DFT results

formula  space group  case  functional  remark  result  experiment
ordered Mo₂.₅W₀.₅Co  #115  -  EAM (force field)  -  transverse speed of sound in a polycrystal 3.064 km/s; elastic Debye temperature 410.6 K  -
GaCoCe  #12  -  r²SCAN  -  states at the Fermi level 0.64 per eV per atom  -
Ta₂Sc₄B₆N₃  #164  -  r²SCAN  -  volume 10 Å³ per atom  -
NiCo₅PdMn  #38  -  PET-OMat-S (machine-learned potential)  -  bulk modulus 135 GPa  -
RuZnO₄ (110)  #13  outermost layer O, subsurface O  r²SCAN  -  tensile surface stress averaged over directions 1.4 N/m  -
Hf₇Sr₂O₁₆  #148  -  r2SCAN, harmonic  -  top of the phonon spectrum by r2SCAN 789 cm⁻¹; lowest phonon among the waves that double the cell (negative if imaginary) by r2SCAN 55 cm⁻¹; ratio of the lowest phonon gap's upper edge to its lower (1 if there is no gap) by r2SCAN 1.05; harmonic heat capacity per volume at 298 K by r2SCAN 2.566 MJ/(m³·K)  -
Ti₇Cr₂O₁₇  #2  -  r2SCAN+U  -  hole mass (along b) 9.9 m_e  -
Zr₅Te  #12  -  r2SCAN+SOC  doubtful: it includes the strain energy of another functional's geometry  formation energy -0.3 eV per atom  -
CaSO₄  #174  -  r²SCAN  -  density 3.09 g/cm³; energy above competing phases 523 meV/atom; cohesive energy 4.60 eV/atom  CaSO4 (CaSO4 II (anhydrite), Cmcm): density = 2.96 g/cm³; CaSO4 (Cmcm): cohesive energy = 2887.8 kJ/mol (298 K, standard enthalpy of atomisation)
ScCu₂Sb₂O₄Se₂  #139  -  r2SCAN+rVV10  -  shear modulus 50.4 GPa; Young's modulus 125 GPa; Poisson ratio 0.25; density 6.42 g/cm³; hydrostatic bulk modulus 76.1 GPa; universal anisotropy index 0.98  -
amorphous La2Si2O7  -  C on O's site  HSE06  this method failed its lab check; a learned potential made the glass  standard deviation over sites of the transition level above valence band (+2/+1) 0.54 eV; standard deviation over sites of the transition level above valence band (+1/0) 0.39 eV; standard deviation over sites of the transition level above valence band (0/-1) 0.69 eV; standard deviation over sites of the transition level above valence band (-1/-2) 0.40 eV; standard deviation over sites of the transition level above valence band (+1/-1) 0.31 eV; standard deviation over sites of the transition level above valence band (0/-2) 0.51 eV  -
C₁₆H₁₇ClO₂Sn  #9  -  r2SCAN+rVV10  -  hole mass (at 8° from c) 9.4 m_e; hole mass (along b) 26 m_e; hole mass (at 8° from the normal to the bc plane) 46 m_e  -
TaRbCl₆  #15  -  r2SCAN+rVV10  -  mean phonon frequency (Rb) 57 cm-1; mean phonon frequency (Ta) 133 cm-1; mean phonon frequency (Cl) 183 cm-1  -
YLiSSe  #160  -  PBEsol+D3(BJ)+SOC  -  lowest optical phonon at the zone centre (negative if imaginary) 145.4 cm⁻¹  -
Sn₄Zn₃ScBa₂  #115  -  r²SCAN  -  permittivity at 633 nm (ε1) 4.1; permittivity at 633 nm (ε2) 20  -
La2ZrO5  Pnma  temperature: 300  HSE06  -  lattice thermal conductivity along c at 300 K by the Boltzmann equation in HSE06 3.65 W/(m K)  -
Sc₂PS  #166  -  r²SCAN  -  shear modulus 71.0 GPa; Young's modulus 173 GPa; Poisson ratio 0.22; density 3.47 g/cm³; hydrostatic bulk modulus 102 GPa; universal anisotropy index 0.35  -
ordered Zr₁.₅Ti₀.₅Bi (011)  #71  outermost layer a half layer of Ti, subsurface Bi  r²SCAN  -  tensile surface stress averaged over directions 1.0 N/m  -
YPt2CuGa  I-4m2  -  r²SCAN  -  states at the Fermi level 0.40 per eV per atom  -
Ni₃FeB₂  #42  -  r²SCAN  -  elastic constant (C11) 372 GPa; elastic constant (C12) 188 GPa; elastic constant (C13) 196 GPa; elastic constant (C22) 388 GPa; elastic constant (C23) 159 GPa; elastic constant (C33) 479 GPa  -
InCd₂AgSe₄  #121  V(Ag) defect, under the most favorable growth conditions for the defect  r2SCAN+rVV10 with HSE06 band edges  -  formation energy with Fermi level in mid gap 0.53 eV  -
IrRhW₂  #25  -  r²SCAN  -  interband ε2 (3 eV) 28; interband ε2 (5 eV) 16  -
Pt₂CuCa₇O₁₂  #5  -  HSE06  -  electronic permittivity 4.13; refractive index 2.03; birefringence 0.134; reflectance below the gap 0.116; electronic polarisability 33.7 Å³ per formula unit  -
Be₃Ni  #221  -  r²SCAN  -  volume 8 Å³ per atom  -